Calculated properties

alpha-quartz GeO2 (space group P3121), Si on Ge's site next to Y on Ge's site by PBE0 (remark: Si_Ge–Y_Ge can rearrange into a lower defect; Y_Ge can rearrange into a lower defect) → binding energy (positive if they attract) (Si_Ge(0) + Y_Ge(0) → Si_Ge–Y_Ge(0)) 0.11 eV, binding energy (positive if they attract) (Si_Ge(0) + Y_Ge(-1) → Si_Ge–Y_Ge(-1)) 0.06 eV
monoclinic ZrO2 (space group P21/c), Sc on Zr's site next to Sc on Zr's site by r2SCAN → binding energy (positive if they attract) (Sc_Zr(0) + Sc_Zr(0) → Sc_Zr–Sc_Zr(0)) 0.66 eV, binding energy (positive if they attract) (Sc_Zr(-1) + Sc_Zr(-1) → Sc_Zr–Sc_Zr(-2)) -0.15 eV
β-Si3N4 (space group P63/m), P on Si's site next to interstitial H by HSE06 (remark: some electrons of P_Si–H_i(-4) may be the host's own; P_Si–H_i(-4) may not be converged; some electrons of P_Si(-3) may be the host's own) → binding energy (positive if they attract) (P_Si(-3) + H_i(-1) → P_Si–H_i(-4)) 0.14 eV
zinc-blende GaAs (space group F-43m), B on Ga's site next to a vacancy of As by HSE06 (remark: the host may rearrange around B_Ga–v_As(-1); B_Ga–v_As can rearrange into a lower defect; v_As can rearrange into a lower defect) → binding energy (positive if they attract) (Fermi level at the conduction band's bottom) -0.29 eV
4H-SiC, vacancy-Al pair (V_Si–Al_Si) by HSE06 (remark: Al_Si–v_Si(0) can rearrange into a lower defect; Al_Si–v_Si can rearrange into a lower defect; v_Si can rearrange into a lower defect) → binding energy (positive if they attract) (Al_Si(0) + v_Si(0) → Al_Si–v_Si(0)) 0.35 eV
alpha-SnO (space group P4/nmm, tetragonal), vacancy-In pair (V_Sn–In_Sn) by HSE06 → binding energy (positive if they attract) (In_Sn(-1) + v_Sn(-2) + 2 h⁺ → In_Sn–v_Sn(-1)) 0.27 eV, binding energy (positive if they attract) (In_Sn(-1) + v_Sn(-2) → In_Sn–v_Sn(-3)) -0.29 eV
wurtzite GaN (space group P63mc, hexagonal), C-As pair (C_Ga–As_N) by r2SCAN (remark: As_N–C_Ga(+1) can rearrange into a lower defect; As_N–C_Ga can rearrange into a lower defect) → binding energy (positive if they attract) (As_N(0) + C_Ga(+1) → As_N–C_Ga(+1)) 1.66 eV
HfZrO4 (space group Pc), Ga on Hf's site next to Y on Hf's site, an ordered alloy by HSE06 (remark: some electrons of Ga_Hf–Y_Hf(-4) may be the host's own; the host may rearrange around Ga_Hf–Y_Hf(-4); some electrons of Ga_Hf(-3) may be the host's own; the host may rearrange around Ga_Hf(-3)) → binding energy (positive if they attract) (Fermi level at the conduction band's bottom) -0.39 eV